First-principles data

Calculations on rhombohedral Ag3LiCs2F12 in R-3 with DFT (r2SCAN) yield an electron band mass of 13.00 mₑ.
Calculations on monoclinic C4H6NiO6 in P21/c with r2SCAN+U+rVV10 yield an electron band mass of 18.00 mₑ.
Calculations on tetragonal TaAlCa2O6 in P4mm with DFT (r2SCAN) yield an electron band mass of 0.93 mₑ.
Calculations on tetragonal ordered CdSn0.5Si0.5P2 in I-4 with WC yield an electron band mass of 0.10 mₑ.
With r2SCAN+rVV10, we obtain for RbLiSnS2 in C2/m an electron band mass of 0.35 mₑ.
Calculations on monoclinic C12H7Cl3 in Cc with r2SCAN+rVV10 yield an electron band mass of 6.70 mₑ.
Calculations on monoclinic UDy2Ca3N6 in C2/m with DFT (r2SCAN) yield an electron band mass of 4.00 mₑ.
With r2SCAN+rVV10, we obtain for monoclinic AuK4ICl2 in P2/m an electron band mass of 0.61 mₑ.
Calculations on trigonal Ca2SrTe3 in P-3m1 with DFT (LDA) yield an electron band mass of 0.31 mₑ.
With r2SCAN+U, we obtain for LiFeGe2O6 in C2/c an electron band mass of 22.00 mₑ.
Calculations on CaGe3Br8 in R-3m with r2SCAN+rVV10 yield an electron band mass of 0.49 mₑ.
With DFT (r2SCAN), we obtain for orthorhombic Np2FeKS4 in Cmcm an electron band mass of 0.55 mₑ.
Calculations on ScTlGeCl6 in P312 with GLLB-SC (remark: doubtful) yield an electron band mass of 4.16 mₑ.
With DFT (r2SCAN), we obtain for monoclinic W2AlNaO8 in C2/c an electron band mass of 3.40 mₑ.
Calculations on monoclinic C9H11N3O2 in Cc with r2SCAN+rVV10 yield an electron band mass of 31.00 mₑ.
Calculations on triclinic C20H15BrN2OS in P-1 with r2SCAN+rVV10 yield an electron band mass of 13.00 mₑ.
With TPSS, we obtain for monoclinic Zn2CdRbCsO4 in Cm an electron band mass of 0.32 mₑ.
Calculations on orthorhombic AgScBaS2Se in Cmcm with DFT (r2SCAN) yield an electron band mass of 0.95 mₑ.
With DFT (r2SCAN), we obtain for monoclinic SnCr2K2S6 in C2/m an electron band mass of 2.00 mₑ.
Calculations on orthorhombic Hg2RbI in Cmcm with r2SCAN+rVV10 yield an electron band mass of 0.51 mₑ.
With r2SCAN+rVV10, we obtain for orthorhombic InMgLaSe3 in Cmcm an electron band mass of 0.72 mₑ.
With DFT (r2SCAN), we obtain for orthorhombic UAcPO2 in Cmcm an electron band mass of 0.59 mₑ.
Calculations on KCoTe2 in R3m with r2SCAN+rVV10 (remark: doubtful) yield an electron band mass of 0.35 mₑ.
Calculations on trigonal WHfCaO6 in P-31c with DFT (r2SCAN) yield an electron band mass of 2.80 mₑ.